Computed values

Crystal; Symmetry; Method; Remark; Result
Ca2MgBiAs; Cmc21; PET-OMat-S (machine-learned potential); -; "unit cell volume (Z = 4) 567.0 Å³; volume per atom 28.35 Å³"
fluorite-type tin dioxide; -; PET-OMat-S (machine-learned potential); -; unit-cell volume (Z = 4) 136.5 Å³
TlPb5S6; C2/m; r2SCAN; -; "conventional cell volume 633.4 Å³; number of formula units Z 2"
barium sulfide; P63/mmc; r2SCAN; -; unit cell volume (Z = 2) 130.3 Å³
SrBiSbO6; P312; MACE-MPA-0 (machine-learned potential); -; cell volume (9 atoms) 143.1 Å³
Hf3MoN3; R3m; r2SCAN; -; "volume of the conventional unit cell (hexagonal axes) 267.2 Å³; number of formula units Z 3"
Ca3GeF2; Cmcm; PBEsol; -; "unit cell volume 505.7 Å³; number of formula units Z 4; volume per atom 21.07 Å³"
BiTiSbO6; P312; vdW-DF-cx; -; volume of the conventional unit cell (9 atoms) 117.8 Å³
AuCuO; P21/m; r2SCAN; -; "cell volume 181.4 Å³; number of atoms in the cell 12"
Sr2In; Pnma; r2SCAN; -; "cell volume (Z = 4) 472.4 Å³; volume per atom 39.37 Å³"
LiZnGaF6; P-31c; r²SCAN+U; -; unit cell volume (18 atoms) 187.6 Å³
Ag4H3F; I4/mmm; SevenNet-0 (machine-learned potential); doubtful: it relaxed to a cell whose proportions differ from the given one's by over 8%; "volume of the unit cell (Z = 2) 192.3 Å³; volume per atom 12.02 Å³"
Sr2LuTaO6; R-3; r2SCAN; -; "unit-cell volume (hexagonal axes) 416.1 Å³; number of atoms in the cell 30"
MgTiRhIn; F-43m; r2SCAN; -; "conventional cell volume 265.9 Å³; number of atoms in the cell 16"
Ca3NTe; Pm-3m; PBE; -; volume of the unit cell (Z = 1) 116.2 Å³
LiTiPtGa; P42/mmc; PBEsol; -; "conventional cell volume 113.6 Å³; number of formula units Z 2; volume per atom 14.20 Å³"
CaTi2O4; Cmcm; MACE-MPA-0 (machine-learned potential); -; unit cell volume (28 atoms) 308.6 Å³
HfZrCuP2; P-3m1; r2SCAN; -; volume of the conventional unit cell (Z = 2) 162.1 Å³
Pa3Si; Pm-3m; PBE; -; cell volume V (4 atoms) 88.28 Å³
CrAmOS2; C2/m; r2SCAN; -; "volume of the unit cell (20 atoms) 330.6 Å³; volume per atom 16.53 Å³"
Ta2WRu; Fm-3m; r2SCAN; -; volume of the unit cell (Z = 4) 259.5 Å³
Cs3TlCd2Ti2O8; P-4; HSE06; -; "cell volume (16 atoms) 320.2 Å³; volume per atom 20.02 Å³"
A-type Pr2O3; P-3m1; BEEF-vdW; -; volume of the unit cell (5 atoms) 81.80 Å³
ZrSiO4; I41/amd; HSE06; -; "unit-cell volume 261.4 Å³; number of formula units Z 4"